DFT results

Within r2SCAN+rVV10, a Na4OI2(001)/HfO2(001) [Pbca] junction is found to have a separation work of 0.528 J m⁻², a smallest cross-interface atomic separation of 2.34 Å and an interface dipole of -0.980 eV. a NbPd3(112)/GdAlO3(001) junction was studied in r2SCAN+rVV10 (remark: this method failed a lab check: work of separation), where its separation work equals 2.01 J m⁻². P63/mmc Ta4AlC3(0001) on Pm-3m YMg(111) was studied in r2SCAN+rVV10, where its separation work equals 3.29 J m⁻², its smallest cross-interface atomic separation equals 2.92 Å and its work function of Ta4AlC3 minus that of YMg equals 1.64 eV. P-4m2 AlInAs2(100) [zincblende (110)] on R-3m KSmS2(10-14) was studied in r2SCAN+rVV10, where its separation work equals 0.63 J m⁻², its smallest cross-interface atomic separation equals 2.33 Å and its interface dipole equals 1.63 eV. a NaBr(110)/Ba2ZnSb2(010) junction was studied in r2SCAN+rVV10, where its separation work equals 0.435 J m⁻², its smallest cross-interface atomic separation equals 3.02 Å and its interface dipole equals 0.197 eV. Within r2SCAN+rVV10, a CoAl(100)/Dy2O3(110) junction (remark: this method failed a lab check: work of separation) is found to have a separation work of 2.12 J m⁻². a Cu(111)/rhombohedral MoS2(0001) junction was studied in r2SCAN+rVV10 (remark: this method failed a lab check: work of separation), where its separation work equals 0.85 J m⁻². Within r2SCAN+rVV10, a TbHg(100)/monoclinic Ga2O3(100) junction (remark: this method failed a lab check: work of separation) is found to have a separation work of 2.70 J m⁻². a Cu2O(110)/FeSi(110) junction was studied in r2SCAN+rVV10, where its separation work equals 2.58 J m⁻², its smallest cross-interface atomic separation equals 1.72 Å and its interface dipole equals -1.14 eV. Within r2SCAN+rVV10, a Cd(0001)/cubic ZrO2(111) junction (remark: this method failed a lab check: work of separation) is found to have a separation work of 0.46 J m⁻². Within r2SCAN+rVV10, an ilmenite-type CaSnO3(01-12)/Ba4Ta2O9(0001) junction is found to have a separation work of 1.03 J m⁻², a smallest cross-interface atomic separation of 2.30 Å and an interface dipole of 1.99 eV. Within r2SCAN+rVV10, P63/mmc MnTe(10-12) on R-3c AlF3(0001) is found to have a separation work of 0.54 J m⁻², a smallest cross-interface atomic separation of 2.09 Å and an interface dipole of -2.04 eV.